IrO<sub>2</sub>(110) (P4<sub>2</sub>/mnm) grown on WC(10-10) (P-6m2)
functional: r2SCAN+rVV10
work of separation: 2.40 J/m^2
shortest nearest-neighbour distance across the interface: 1.46 Å
work function of IrO<sub>2</sub> minus that of WC: 0.612 eV

CsB<sub>9</sub>H<sub>14</sub> [P-1]
functional: DFT-r2SCAN
C<sub>44</sub>: 6.8 GPa
C<sub>55</sub>: 2.5 GPa
C<sub>66</sub>: 5.2 GPa
C<sub>14</sub>: 0.3 GPa
C<sub>15</sub>: 2.4 GPa
C<sub>16</sub>: 0.3 GPa

La<sub>5</sub>GeS<sub>5</sub> [C2/m]
functional: r2SCAN+rVV10
electronic density of states at the Fermi level N(E<sub>F</sub>): 0.25 per eV per atom

CuPdSr<sub>2</sub>Sb<sub>2</sub> [P-6m2]
functional: r2SCAN+rVV10
closest Cu–Sb contact distance: 2.60 Å
closest Pd–Sb contact distance: 2.60 Å
closest Sr–Pd contact distance: 3.44 Å